Calculated properties

Cm$_3$NiPd$_2$ in Cmcm
functional: r²SCAN
volume of the unit cell: 534.0 Å³
number of atoms in the cell: 24
volume per atom: 22.25 Å³

Zn$_2$BeTe$_3$ in Imm2
functional: r²SCAN+rVV10
volume of the unit cell: 313.1 Å³
number of formula units Z: 2

B$_{12}$SbP in R3m
functional: GGA-PBEsol
volume of the unit cell (hexagonal axes): 397.4 Å³
number of atoms in the cell: 42

AgCu2Se2 in P-4m2
functional: r²SCAN+rVV10
volume of the unit cell (5 atoms): 99.35 Å³
volume per atom: 19.87 Å³

InScO3 in P63/mmc
functional: MACE-MPA-0+D3(BJ) (machine-learned potential)
volume of the unit cell (Z = 2): 129.3 Å³

Mg2ZnSi2 in P-1
functional: r²SCAN
volume of the unit cell (10 atoms): 178.2 Å³

PdIn2 in Fm-3m
functional: PET-OMAD-S (machine-learned potential)
volume of the unit cell (Z = 4): 257.2 Å³

PrIrGe in Pnma
functional: GGA-PBE
volume of the unit cell: 246.6 Å³
number of atoms in the cell: 12

chalcopyrite TlCuSe$_2$
functional: revTPSS
volume of the unit cell: 412.2 Å³
number of formula units Z: 4
volume per atom: 25.76 Å³

K$_{15}$Ga$_7$Al$_8$O$_{28}$(NH$_2$)F$_3$ in P1
functional: HSE06
volume of the unit cell (64 atoms): 958.1 Å³
volume per atom: 14.97 Å³

Pb$_5$Zn$_2$Se$_3$Te$_4$ in Imm2
functional: PET-MAD-S 1.6 (machine-learned potential)
volume of the unit cell: 845.7 Å³
number of formula units Z: 2
volume per atom: 30.20 Å³

CuPt2B2 in I4/mmm, #139
functional: r²SCAN
volume of the unit cell (10 atoms): 114.9 Å³
volume per atom: 11.49 Å³

Ti3Pt2NiSi3 in Imm2
functional: GGA-PBEsol
volume of the unit cell (18 atoms): 283.5 Å³
volume per atom: 15.75 Å³

SrTl2 in P63/mmc
functional: r²SCAN
volume of the unit cell: 189.2 Å³
number of atoms in the cell: 6

ZnBe(CN$_2$)$_2$ in I2$_1$2$_1$2$_1$
functional: r²SCAN
volume of the unit cell (Z = 4): 358.4 Å³

PaGe in C2/m
functional: r²SCAN
volume of the unit cell (Z = 4): 186.3 Å³